First-principles data

C11H12Cl2N6O (space group P-1) / r2SCAN+rVV10 / electrons per atom (filled shells, N 2p): 3.8 / band centre from the valence band top (filled shells, N 2p): -4.70 eV / electrons per atom (filled shells, Cl 3p): 5.0 / band centre from the valence band top (filled shells, Cl 3p): -3.31 eV